{"formula": "MnGaSe₃ (manganese gallium selenide)", "sg": "#62", "xc": "r²SCAN", "magnetic polarization J [T]": 0.38, "spin polarization of the density of states at the Fermi level [%]": 100}
{"formula": "TiGeO₄", "sg": "#14", "xc": "r²SCAN", "theoretical energy gap [eV]": 1.95}
{"formula": "MnZn₂Ge (manganese zinc germanide)", "sg": "#123", "xc": "r²SCAN", "cell volume per atom [A^3/atom]": 14.6}
{"formula": "La-Rh-Au compound La₄RhAu₃", "sg": "#25", "xc": "r²SCAN", "σ_abs/V for a small spherical nanoparticle in water at λ = 400–700 nm [μm²/μm³]": 22, "σ_abs/V for a small spherical nanoparticle in water at λ = 700–1350 nm [μm²/μm³]": 7.1}
{"formula": "V₂Fe₂₁B₆ (vanadium iron boride)", "sg": "#225", "xc": "r²SCAN", "magnetic polarization J [T]": 1.76, "spin polarization of the density of states at the Fermi level [%]": -27}
{"formula": "Ni₂RhS₄ (nickel rhodium sulfide)", "sg": "#74", "xc": "r2SCAN+rVV10", "theoretical density [g/cm^3]": 5.39, "formation energy with respect to competing phases [meV/atom]": 2, "crystal binding energy relative to isolated atoms [eV per atom]": 4.55, "total DOS at the Fermi energy [per eV per atom]": 0.49}
{"formula": "Au-In-Ga compound Au₁₂In₅Ga₂", "sg": "#12", "xc": "r²SCAN", "ωp [eV]": 4.62, "rms band velocity at the Fermi level [×10⁵ m/s]": 7.80, "product of resistivity and mean free path [×10⁻¹⁶ Ω m²]": 19.3, "lowest free-carrier plasma energy [eV]": 4.18, "ħω_p (max) [eV]": 5.18, "figure of merit ρλ along the optimal transport axis [×10⁻¹⁶ Ω m²]": 16.2}
{"formula": "Bi₂Ge₃Te₆", "sg": "#160", "xc": "r2SCAN+rVV10", "Bi-projected mean phonon frequency [cm^-1]": 70, "Ge-projected mean phonon frequency [cm^-1]": 118, "Te-projected mean phonon frequency [cm^-1]": 92}
{"formula": "Ba₂ZnZrS₅ (barium zinc zirconium sulfide)", "sg": "#36", "xc": "HSE06 + SOC", "intrinsic σ/τ at 900 K [×10¹⁸ per Ω m s]": 0.00013}
{"formula": "Sc₆Si₂PSe₃", "sg": "#12", "xc": "r²SCAN", "zz component of the Si electric-field-gradient tensor in its principal axis system [×10²¹ V/m²]": -0.37, "silicon electric field gradient (EFG) asymmetry parameter": 0.44, "zz component of the P electric-field-gradient tensor in its principal axis system [×10²¹ V/m²]": -0.24, "phosphorus electric field gradient (EFG) asymmetry parameter": 0.37}
{"formula": "body-centered cubic Li (110) on monoclinic NbTe₂ (20-1)", "xc": "r2SCAN+rVV10", "W_sep [J/m^2]": 1.39, "shortest interatomic distance across the interface [Å]": 2.60, "contact potential difference Φ(Li) − Φ(NbTe₂) [eV]": -1.75}
{"formula": "Ir-Ni compound Ir₃Ni", "sg": "#139", "case": "(100) surface plane, slab thickness = 7.5 Å", "xc": "HSE", "WF [eV]": 5.49}
{"formula": "Na₂MnCl₆ (sodium manganese chloride)", "sg": "#148", "xc": "r2SCAN+U+rVV10", "Pugh ratio (K/G)": 1.76, "longitudinal sound velocity [km s⁻¹]": 3.55, "transverse sound velocity [km s⁻¹]": 2.02, "average sound velocity [km s⁻¹]": 2.24, "T_Debye [K]": 236, "glass limit of κ_lat [W/(m·K)]": 0.53}
{"formula": "Co4Ir5", "sg": "Immm", "case": "(001) surface, ending in half a plane of Ir over Co2Ir", "xc": "r²SCAN", "displacement of surface iridium atoms away from the middle of the slab [Å]": -0.10}
{"formula": "rhenium ditelluride", "sg": "#2", "xc": "r2SCAN+rVV10 and r2SCAN", "wavenumber of the most intense infrared band [cm^-1]": 181, "IIR of the strongest band [km/mol]": 94.1, "total infrared absorption intensity [km/mol]": 235, "frequency of the highest polar LO mode [cm^-1]": 251}
{"formula": "LaYAuZn", "sg": "P4mm", "xc": "r²SCAN", "zz component of the La electric-field-gradient tensor in its principal axis system [×10²¹ V/m²]": -4.75, "lanthanum electric field gradient (EFG) asymmetry parameter": 0.00, "La quadrupolar coupling magnitude [MHz]": 23.6, "position of the highest-frequency peak in the lanthanum NQR spectrum [MHz]": 5.07, "zz component of the Y electric-field-gradient tensor in its principal axis system [×10²¹ V/m²]": 3.34, "yttrium electric field gradient (EFG) asymmetry parameter": 0.00}